Calculated properties

| formula | space group | method | density of states within about 0.2 eV of the Fermi level [states/eV per atom] |
|---|---|---|---|
| Hf₂N₂Te | P6₃/mmc | DFT (r2SCAN) | 0.073 |